DFT results

formula, space group, functional, result
MnZrO3, R-3, PBEsol, formation energy -2.55 eV per atom
RbZnBiF6, P312, r2SCAN+D3(BJ), calculated smallest direct gap 5.127 eV
Bi6O8Se, R-3, evGW0, calculated band gap 3.28 eV
Li4P2S6, P-3m1, r²SCAN, "rms displacement at 298 K (Li, c) 0.155 Å; rms displacement at 298 K (Li, perpendicular to c) 0.163 Å; rms displacement at 298 K (P, c) 0.092 Å; rms displacement at 298 K (P, perpendicular to c) 0.082 Å; rms displacement at 298 K (S, c) 0.113 Å; rms displacement at 298 K (S, perpendicular to c) 0.097 Å"